First-principles data

| crystal | space group | method | result |
|---|---|---|---|
| Ga3La2Y | P4/mmm, tetragonal | r2SCAN+SOC | cell volume V (Z = 1) 152.4 Å³ |
| As2B5In3P6 | R3m, rhombohedral | PBEsol | cell volume V (hexagonal axes, Z = 3) 762.5 Å³; volume per atom 15.88 Å³ |
| Fr2I6NaPu | Fm-3m, cubic | r2SCAN+rVV10 | cell volume V 1839 Å³; number of atoms in the cell 40 |
| AtI3Si | Pmn21, orthorhombic | r2SCAN+D3(BJ) | cell volume V (Z = 2) 444.6 Å³ |
| Te3ThTl2 | C2/m, monoclinic | r2SCAN+rVV10 | cell volume V 885.1 Å³; number of atoms in the cell 24; volume per atom 36.88 Å³ |
| Ge2Si | I-4m2, tetragonal | Tersoff (force field) | cell volume V 260.5 Å³; number of formula units Z 4 |
| BrFeNiP | P3m1, trigonal | PBEsol | cell volume V (Z = 1) 57.03 Å³; volume per atom 14.26 Å³ |
| CaSn2 | P-3m1, trigonal | PBEsol | cell volume V 88.07 Å³; number of formula units Z 1 |
| AsIn2P | P3m1, trigonal | r²SCAN | cell volume V 108.3 Å³; number of atoms in the cell 4 |
| HfSiO4 (hafnium orthosilicate) | P21/c, monoclinic | PBEsol | cell volume V (Z = 2) 120.6 Å³ |
| B3W2 | Imm2, orthorhombic | PBEsol | cell volume V 96.32 Å³; number of formula units Z 2 |
| LiAlO2 (lithium aluminum oxide) | I-42d, tetragonal | r²SCAN | cell volume V 161.0 Å³; number of atoms in the cell 16 |